Simulation summary

Compound; Symmetry; Method; Result
monoclinic SnGe2ZnO4; Pm, No. 6; DFT (LDA); "cell volume V 120.0 Å³; number of atoms in the cell 8"
CsScSe2; C2/c; PET-OMAD-S (machine-learned potential); "cell volume V 599.9 Å³; number of atoms in the cell 16"
HZO; P-1, No. 2; r2SCAN+rVV10; "cell volume V 138.6 Å³; number of atoms in the cell 12"
ε-iron monosilicide; -; PET-OMat-S (machine-learned potential); cell volume V (8 atoms) 87.90 Å³
orthorhombic Sc2RbSbS5; Fmmm, No. 69; DFT-r2SCAN; cell volume V (72 atoms) 1784 Å³
rhombohedral InGaN2; R3m, No. 160; DFT-PBE; "cell volume V (hexagonal axes) 168.2 Å³; number of formula units Z 3"
tetragonal Sc4CP2; I4/mmm, No. 139; r2SCAN+SOC; "cell volume V (Z = 2) 248.8 Å³; volume per atom 17.77 Å³"
hexagonal GaGeSe; P6_3mc, No. 186; r2SCAN+rVV10; "cell volume V 288.6 Å³; number of atoms in the cell 12"
tetragonal NbMg4S5; I4/m, No. 87; DFT-PBEsol; "cell volume V 338.7 Å³; number of atoms in the cell 20"
monoclinic cadmium selenide; C2/m, No. 12; DFT-PBEsol; cell volume V (4 atoms) 89.06 Å³
4H-silver; -; DFT-PBEsol; "cell volume V (4 atoms) 66.82 Å³; volume per atom 16.71 Å³"
monoclinic Ga2InScO6; Cm, No. 8; DFT-PBE; cell volume V (20 atoms) 249.3 Å³
alpha-cristobalite SiO2; P41212; BKS (force field); "cell volume V 158.2 Å³; number of formula units Z 4"
cubic Co3MnN; Pm-3m, No. 221; DFT-r2SCAN; "cell volume V 52.55 Å³; number of formula units Z 1"
hexagonal CoMo; P-6m2, No. 187; DFT-PBEsol; "cell volume V 25.56 Å³; number of formula units Z 1"
Ni; Fm-3m; DFT-PBEsol; "cell volume V 41.53 Å³; number of atoms in the cell 4"
AgSnF3; R3c; r2SCAN+rVV10; cell volume V (hexagonal axes, 30 atoms) 454.2 Å³
orthorhombic Pd2FeSe2; Ibam, No. 72; DFT-PBEsol; "cell volume V 305.9 Å³; number of formula units Z 4; volume per atom 15.29 Å³"
VRu2Zn; Fm-3m; HSEsol; "cell volume V 205.1 Å³; number of formula units Z 4"
GeSi2Te4SeS; I212121; r2SCAN+rVV10; "cell volume V (36 atoms) 1084 Å³; volume per atom 30.12 Å³"
Sr2CrWO6; I4/mmm; r2SCAN+U; "cell volume V 243.2 Å³; number of formula units Z 2"
tetragonal carbon diselenide; P4_2/mnm, No. 136; optB88-vdW; "cell volume V 182.7 Å³; number of formula units Z 2"
orthorhombic In2Pd3As; Cmc2_1, No. 36; DFT-PBEsol; "cell volume V 442.3 Å³; number of formula units Z 4"
La2BiFeO6; P-6m2; MACE-MPA-0 (machine-learned potential); "cell volume V 164.4 Å³; number of atoms in the cell 10"